Compound & Space group & Case & Theory & Remark & Result \\
\hline
S4Se6Sn3Ti2 & Cm, #8 & 2D sheet, 1L & vdW-DF-cx & - & E_vac − E_CBM 5.55 eV \\
AlH6K2Li & R-3m, #166 & Dy-for-Li substitution & DD-RSH-CAM & 4f levels left out & E(2-/-) - E_VBM 5.03 eV; E_CBM - E(2-/-) 0.12 eV \\
NiSb2 & Pnnm, #58 & - & derived from Eliashberg theory (on r2SCAN's linear response, with PBEsol's spin-orbit correction) & - & clean-limit depairing current density 0.00 MA/cm² \\
HfZr3STe7 & P3m1 & - & optB88-vdW & - & electronic density of states near the Fermi level (within about 0.4 eV) 0.315 states/eV per atom \\